Simulation summary

formula & space group & case & method & result \\
\hline
TiNaRbBr$_6$ & P312 & - & r2SCAN+rVV10 & energy above hull (E$_{hull}$) 68 meV atom⁻¹; E$_{coh}$ 3.31 eV per atom; calculated density 3.39 g/cm3 \\
SnLa$_2$Sb & Cmcm & - & r2SCAN+rVV10 & ⟨ε$_2$^inter⟩ (800–2500 nm) 14 \\
CdBa$_2$S$_3$ & Immm & - & PBEsol & formation energy -1.54 eV per atom \\
CoPt$_7$ & Fm-3m & in the Ru$_7$Co lattice & PBEsol+DMFT & largest long-lived d-shell local moment in the paramagnetic state 1.552 μ_B; instantaneous d-shell moment (maximum over sites) 1.853 μ_B; quasiparticle mass renormalisation 2.203 \\
MoOBr2I2 & C2/m & - & r2SCAN+rVV10 & wavenumber of the lowest-lying optical phonon at the Brillouin zone centre (negative if imaginary) -96.05 cm^-1 \\
AlInO$_3$ & Pnma & electrons as charge carriers & HSE06+SOC & S (300 K, doping 1e+18 cm⁻³) -340 μV K⁻¹; S (300 K, doping 1e+19 cm⁻³) -157 μV K⁻¹; S (300 K, doping 1e+20 cm⁻³) -44 μV K⁻¹ \\
NbZrLaO$_6$ & P-31c & - & HSE06 & calculated bandgap 5.47 eV \\
Al$_2$ScBa$_3$O$_8$ & C2/m & - & r²SCAN & 11 component of the elastic stiffness tensor in Voigt notation 193 GPa; 12 component of the elastic stiffness tensor in Voigt notation 64.6 GPa; 13 component of the elastic stiffness tensor in Voigt notation 49.2 GPa; 22 component of the elastic stiffness tensor in Voigt notation 221 GPa; 23 component of the elastic stiffness tensor in Voigt notation 50.6 GPa; 33 component of the elastic stiffness tensor in Voigt notation 201 GPa \\